* Zn4Ga2MgAl (C2/m), 1 + 1 superlattice: HSE06 calculated band gap 0.00 eV